Calculated properties

N on O's site next to Sn on In's site in InGaZnO4 [P2/m] (an ordered alloy) was studied in DFT-r2SCAN, where its lowest energy found at a separation of 3.98 Å relative to the nearest-neighbor pair (charge state 0) equals 0.29 eV and its lowest energy found at a separation of 3.99 Å relative to the nearest-neighbor pair (charge state 0) equals 0.29 eV.
Within DFT-r2SCAN, triclinic K2ZnCr4O14·2H2O [P-1] is found to have a size of the Zn NMR quadrupolar coupling CQ of 5.73 MHz and a highest Zn NQR frequency of 1.70 MHz.
Within rev-vdW-DF2, hexagonal ScBN2 [P-6m2] is found to have an electronic DOS in a window of about ±0.4 eV centered on the Fermi energy of 0.309 states/eV per atom.
Within r2SCAN+rVV10, La5Fe2Te2 [Cmce] is found to have a N(EF) with SOC of 0.57 per eV per atom.
trigonal Al2InP3 [P3m1] ((0001) biaxial strain, ε = -0.5%) was studied in HSE06+BSE, where its n at 589 nm including e–h interaction equals 3.292.
Ca3Pd3Cu [Cmcm] was studied in DFT-r2SCAN, where its formation enthalpy equals -0.59 eV per atom.
A vacant Ti site in monoclinic SnPt2Ti2Si [Pm] (1b position, fractional coordinates 0.63, 0.5, 0.88, optimal growth conditions for forming the defect) was studied in r2SCAN with HSE06 band edges, where its formation energy for EF in the middle of the band gap equals 2.03 eV.
Within DFT-HSE06, orthorhombic TiZrGe2O8 [Immm] (at a pressure of 5 GPa) is found to have a wavenumber of the lowest-lying optical phonon at the Brillouin zone centre (negative if imaginary) of 67.18 cm^-1.
tetragonal Co5Fe3 [P4/mmm] was studied in DFT-r2SCAN, where its formation enthalpy equals -0.15 eV per atom.
Within DFT-r2SCAN, orthorhombic AuTi2N [Cmcm] is found to have a stiffness coefficient c11 of 341 GPa, a stiffness coefficient c12 of 83.5 GPa, a stiffness coefficient c13 of 126 GPa, a stiffness coefficient c22 of 279 GPa, a stiffness coefficient c23 of 176 GPa and a stiffness coefficient c33 of 332 GPa.
Within DFT-r2SCAN, hexagonal Na2K4PSb [P-6m2] is found to have a wavenumber of the lowest-lying optical phonon at the Brillouin zone centre (negative if imaginary) of 54.23 cm^-1.
nickel bromide (0001) (R-3m) on molybdenum disulfide (0001) (P6_3/mmc) was studied in r2SCAN+rVV10, where its work of separation W_sep equals 0.258 J/m^2, its shortest distance across the interface equals 3.55 Å and its interface dipole potential step ΔV equals -0.0855 eV.